Calculated properties

- SnInCu4Mn2 (space group R-3m, No. 166): r2SCAN spin polarisation of the current 53 %, lowest plasma frequency of any direction 6.23 eV, highest plasma frequency of any direction 6.49 eV, resistivity times mean free path 12.2 10⁻¹⁶ Ω m², resistivity times mean free path, along the best axis 11.9 10⁻¹⁶ Ω m², resistivity times mean free path, along the worst axis 13.0 10⁻¹⁶ Ω m²
- SnRh4Mn2Sb (space group R-3m, No. 166): r2SCAN spin polarisation of the current 83 %, lowest plasma frequency of any direction 4.10 eV, highest plasma frequency of any direction 4.74 eV, resistivity times mean free path 16.6 10⁻¹⁶ Ω m², resistivity times mean free path, along the best axis 15.2 10⁻¹⁶ Ω m², resistivity times mean free path, along the worst axis 20.2 10⁻¹⁶ Ω m²
- hexagonal SnFe3: r2SCAN spin polarisation of the current 73 %, lowest plasma frequency of any direction 4.96 eV, highest plasma frequency of any direction 5.46 eV, resistivity times mean free path 11.9 10⁻¹⁶ Ω m², resistivity times mean free path, along the best axis 9.9 10⁻¹⁶ Ω m², resistivity times mean free path, along the worst axis 13.3 10⁻¹⁶ Ω m²